Pb2Zn3S2Se3 (Imm2)
functional: HSE06 hybrid DFT
unit cell volume: 542.0 Å³
number of atoms in the cell: 20

Ga2TeSe (P-6m2)
functional: PBE+D3(BJ)
cell volume V (8 atoms): 218.3 Å³

Rb3NpF6 (P21/c)
functional: r2SCAN meta-GGA
unit cell volume (20 atoms): 441.2 Å³
volume per atom: 22.06 Å³

Ca2YP (P3m1)
functional: r2SCAN meta-GGA
volume of the unit cell (Z = 2): 270.7 Å³
volume per atom: 33.84 Å³

La3Tl3SeS2Te3 (Cm)
functional: DFT (PBEsol)
unit-cell volume (Z = 2): 778.7 Å³

InAlN2 (P3m1)
functional: PET-OMAD-S (machine-learned potential)
conventional cell volume: 155.1 Å³
number of formula units Z: 3

CuAuClI (Pmm2)
functional: PBE+D3(BJ)
volume of the unit cell: 94.67 Å³
number of atoms in the cell: 4
volume per atom: 23.67 Å³

SrInP (P4/nmm)
functional: r2SCAN meta-GGA
volume of the conventional unit cell: 174.5 Å³
number of formula units Z: 2